First-principles data

Task: estimate the r2SCAN, from the optical spectrum result for Li<sub>2</sub>BaEr<sub>4</sub>Te<sub>6</sub> (#160).
Answer: free-carrier plasma energy 3.03 eV

Q: What does HSE06 with spin–orbit coupling give for holes in the valence band of Na<sub>2</sub>TiOS<sub>2</sub> (#14)?
A: The absolute Seebeck coefficient S(T = 900 K) at doping level N = 1e+18 cm⁻³ is 819 μV/K, the absolute Seebeck coefficient S(T = 900 K) at doping level N = 1e+19 cm⁻³ is 621 μV/K, the absolute Seebeck coefficient S(T = 900 K) at doping level N = 1e+20 cm⁻³ is 423 μV/K and the absolute Seebeck coefficient S(T = 900 K) at doping level N = 1e+21 cm⁻³ is 227 μV/K.

Task: estimate the r2SCAN+rVV10 result for P4/mbm Hf<sub>3</sub>Ge<sub>2</sub>(111) with a Fm-3m ScSe(100) overlayer.
Answer: interfacial work of separation 1.72 J/m2, shortest nearest-neighbour distance across the interface 2.54 Å and contact potential difference V<sub>CPD</sub> -0.96 eV

Q: What does r2SCAN give for NbMo3 (Fm-3m) (remark: metallic, and in good metals electrons carry most of the heat)?
A: The Wiedemann–Franz estimate of κ<sub>e</sub> at T = 300 K is 130 W/mK, the K/μ is 2.34, the longitudinal elastic wave velocity (v<sub>l</sub>) is 6.32 km/s, the v<sub>t</sub> is 3.30 km/s, the average sound velocity is 3.69 km/s, the Θ<sub>D</sub> is 435 K and the κ<sub>L</sub>,min is 1.1 W/mK.

Q: What does r2SCAN shifted to the HSE06 gap give for Li<sub>4</sub>Tb<sub>3</sub>BiSe<sub>8</sub> (#166)?
A: The ordinary refractive index at 589 nm is 2.94 and the refractive index n<sub>c</sub> at 589 nm is 2.78.

Q: What does phonons alone in r2SCAN, at 300 K give for Ti<sub>2</sub>SiC (#194)?
A: The r2SCAN electron mean free path at 300 K, including any spin-orbit correction is 7.8 nm and the r2SCAN electron-phonon resistivity at 300 K, SOC-corrected where applicable is 17.62 μΩ-cm.

Q: What does r2SCAN give for La<sub>2</sub>Co<sub>2</sub>Si (#15)?
A: The V<sub>zz</sub> at the La nucleus is -13.9 ×10²¹ V/m², the asymmetry parameter η of the La EFG tensor is 0.40, the absolute value of eQV_zz/h at the lanthanum nucleus is 69.3 MHz, the highest NQR transition frequency for La is 14.6 MHz, the V<sub>zz</sub> at the Co nucleus is 6.88 ×10²¹ V/m² and the asymmetry parameter η of the Co EFG tensor is 0.23.

Task: estimate the r2SCAN result for YIr3B (Pm-3m).
Answer: incompressibility 236 GPa

Task: estimate the r2SCAN result for Nb<sub>3</sub>Mo<sub>2</sub>C (#11).
Answer: atomic volume 15.3 Å³/atom

Q: What does r2SCAN give for UB<sub>6</sub>O<sub>12</sub> (#14) (remark: with most of the surface rearranged)?
A: The elongation of the Wulff shape is 1.1, the Wulff shape flatness is 1.12, the surface area fraction of the dominant form on the equilibrium crystal shape is 46 %, the average surface energy of the equilibrium crystal shape is 0.45 J/m2, the energy of formation of a 5 nm nanocrystal is -2.601 eV per atom and the equilibrium morphology sphericity is 0.90.

Task: estimate the r2SCAN result for TaV<sub>2</sub>C<sub>2</sub> (#166).
Answer: ρλ along the worst axis 10.6 ×10⁻¹⁶ Ω m²

Task: estimate the r2SCAN result for CaMg<sub>2</sub>Zn (#63).
Answer: ρλ along the worst axis 20.3 ×10⁻¹⁶ Ω m²

Task: estimate the r2SCAN result for Am2O2Se (P-3m1).
Answer: real part of the dielectric function at 633 nm 3.3 and imaginary part of the dielectric constant at a wavelength of 633 nm 0.12

Task: estimate the r2SCAN result for La<sub>2</sub>Ni<sub>9</sub>Ga (#65) (remark: metallic, and in good metals electrons carry most of the heat).
Answer: K/μ 2.43, longitudinal elastic wave velocity (v<sub>l</sub>) 5.10 km/s, v<sub>t</sub> 2.63 km/s, average sound velocity 2.95 km/s, Θ<sub>D</sub> 362 K and κ<sub>L</sub>,min 0.98 W/mK

Task: estimate the GW (G₀W₀@r2SCAN) result for Mg2Ge3O8 (C2/m).
Answer: computed direct band gap 6.62 eV, quasiparticle weight at the valence band maximum 0.79, quasiparticle renormalization factor Z at the CBM 0.85, computed E<sub>g</sub>^SOC 6.33 eV and computed lowest direct bandgap including spin-orbit interaction 6.62 eV

Task: estimate the r2SCAN+rVV10 result for Rb<sub>2</sub>TiCl<sub>5</sub>F (#107).
Answer: average Bader volume of Rb 27.0 Å³, average Bader volume of Ti 7.8 Å³, average Bader volume of Cl 30.1 Å³ and average Bader volume of F 18.5 Å³

Q: What does r2SCAN give for La<sub>2</sub>MgIr<sub>4</sub>Sb<sub>3</sub> (#115)?
A: The interband contribution to ε<sub>2</sub> at 0.5 eV is 43, the interband contribution to ε<sub>2</sub> at 0.75 eV is 34, the interband contribution to ε<sub>2</sub> at 1 eV is 27, the interband contribution to ε<sub>2</sub> at 1.25 eV is 20, the interband contribution to ε<sub>2</sub> at 1.5 eV is 16 and the interband contribution to ε<sub>2</sub> at 2 eV is 16.

Task: estimate the SevenNet-l3i5 (machine-learned potential) result for TiPt<sub>5</sub> (#65).
Answer: lowest optical phonon frequency at Γ (imaginary shown as negative) 79.20 cm^-1

Q: What does r2SCAN+rVV10 give for Rb2Na2SeS (P4mm)?
A: The electron effective mass is 0.29 m₀.

Q: What does r2SCAN give for WMn<sub>4</sub>Ru (#216)?
A: The real part of the dielectric function at 633 nm is 1.9 and the imaginary part of the dielectric constant at a wavelength of 633 nm is 38.

Task: estimate the SevenNet-l3i5 (machine-learned potential) result for Ti<sub>2</sub>Pt<sub>3</sub> (#12) (remark: without LO-TO splitting).
Answer: top zone-centre optical mode 220 cm^-1

Task: estimate the LDA (VWN)+SOC result for Mg<sub>2</sub>Al (#194).
Answer: computed bandgap energy 0.00 eV

Q: What does r2SCAN with HSE06 band edges give for Va<sub>Nd</sub> in Na<sub>5</sub>Nd<sub>4</sub>Si<sub>4</sub>O<sub>16</sub>F (#82) (under the most favorable growth conditions for the defect) (remark: further charges may be stable)?
A: The E<sub>form</sub> (E<sub>F</sub> at midgap) is 1.87 eV.

Task: estimate the RPA+ on r2SCAN's orbitals result for Ru<sub>i</sub> diffusion in GaAs (2+ charge state) (remark: At the highest saddle the closed shell isn't the lowest electronic state; If the spin changes on the way, to 2 unpaired electrons, the barrier in r2SCAN in the smaller cell could be as low as 1.29 eV; If the spin changes on the way, to 4 unpaired electrons, the barrier in r2SCAN in the smaller cell could be as low as 1.36 eV; r2SCAN's gap at that k-point is only 0.20 eV in one structure, and the RPA is unsure at small gaps).
Answer: 3D migration barrier 1.56 eV